- rhombohedral HfW2Mn9 [R-3m]: r2SCAN worst-axis ρ0λ 50.3 ×10⁻¹⁶ Ω m²
- half-Heusler LiAlGe, interstitial hydrogen atom (H_i), under the most favorable growth conditions for the defect: r2SCAN with HSE06 band edges defect formation energy of the +1 charge state for EF at the valence band edge 1.82 eV, defect formation energy of the -1 charge state for EF at the valence band edge 2.19 eV
- FeGa2(PO4)3 [C2]: r2SCAN+U and HSE06 centre of the most intense infrared absorption band 1043 cm⁻¹, IIR of the strongest band 2528 km/mol, total IR intensity 14439 km/mol, maximum polar LO phonon wavenumber 1191 cm⁻¹
- PbZnSSe [P63mc]: LDA hole effective mass mh* harmonically averaged over directions 0.356 m₀, VRH shear modulus G 18.56 GPa, VRH Young's modulus 49.27 GPa, elastic modulus C11 87.98 GPa, elastic modulus C12 39.86 GPa
- triclinic C4H4TlI3N2 [P-1]: HSEsol+SOC computed Eg^dir 2.693 eV
- orthorhombic Fe2Ru3Ir7 [Fmmm], 193Ir Mössbauer parameters: r2SCAN ⟨δ⟩ relative to Ir metal 0.62 mm/s
- rhombohedral Al2O3(0001) on an orthorhombic SrCaSi(001) substrate: r2SCAN+rVV10 with HSE06 band edges band offset VBM(film) − VBM(substrate) -5.96 eV, band offset CBM(film) − CBM(substrate) 1.40 eV
- amorphous Si59Ge24Al17 oxide: r2SCAN (remark: a learned potential made the glass) static dielectric constant 4.654
- tetragonal Cr2Pt9Sb [P4/mmm]: r2SCAN worst-axis ρ0λ 19.4 ×10⁻¹⁶ Ω m², degree of transport spin polarisation 24 %
- tetragonal BaPtGa3 (100) surface [I4mm], 6.7-Å-thick slab: optB88-vdW (remark: doubtful: it includes the strain energy of another functional's geometry) surface formation energy 0.89 J/m^2
- WTiSeS3, 2D form: PET-OMat-S (machine-learned potential) E_form -0.90 eV per atom
- orthorhombic Zr2ZnN [Cmcm]: PBEsol compression modulus 153 GPa